{"compound": "Cr4InGa", "space_group": "P4/nmm", "method": "PBEsol", "remark": "doubtful", "unit-cell volume [Å³]": 157.6, "number of formula units Z": 2}
{"compound": "Pb2MgZnSe4", "space_group": "Pm", "method": "HSE06", "unit-cell volume [Å³]": 250.2, "number of formula units Z": 1}
{"compound": "rock-salt ZrN", "method": "r²SCAN", "unit-cell volume (8 atoms) [Å³]": 96.48}
{"compound": "rock-salt HfN", "space_group": "Fm-3m", "method": "PBE", "unit-cell volume (Z = 4) [Å³]": 93.23}